We ran rVV10 on C6H10S2 (P21/c) and found that its volume of the conventional unit cell is 754.3 Å³, its number of formula units Z is 4 and its volume per atom is 10.48 Å³.
When α-cristobalite GeO2 (P41212) is calculated with CHGNet 0.3.0 (machine-learned potential), the volume of the conventional unit cell is 182.2 Å³ and the number of atoms in the cell is 12.